Computed values

DFT-PBEsol predicts that the Co-Cu-Fe compound Co2Cu3Fe3 (No. 6) has a cell volume (Z = 1) of 88.27 Å³.
DFT-PBEsol gives CaTa2O6 (calcium metatantalate) (No. 123) a cell volume (9 atoms) of 120.8 Å³.
r2SCAN+D3(BJ) gives Si2Sb2TeSe5 (P1) a cell volume of 274.3 Å³ and a number of formula units Z of 1.
DFT (r2SCAN) predicts that CaAlO2 (calcium aluminum oxide) (No. 14) has a cell volume of 1012 Å³ and a number of formula units Z of 20.
DFT (r2SCAN) predicts that Sc3TaN4 (scandium tantalum nitride) (No. 221) has a cell volume of 87.68 Å³, a number of atoms in the cell of 8 and a volume per atom of 10.96 Å³.
DFT (r2SCAN) predicts that Mg2Li2Si4O11 (No. 2) has a cell volume of 407.4 Å³ and a number of atoms in the cell of 38.
DFT (r2SCAN) predicts that the La-Sc-Pt compound LaScPt2 (No. 38) has a cell volume of 175.9 Å³, a number of atoms in the cell of 8 and a volume per atom of 21.99 Å³.
DFT-PBEsol gives Ti3NiS6 (titanium nickel sulfide) (No. 148) a cell volume (hexagonal axes) of 479.8 Å³, a number of formula units Z of 3 and a volume per atom of 15.99 Å³.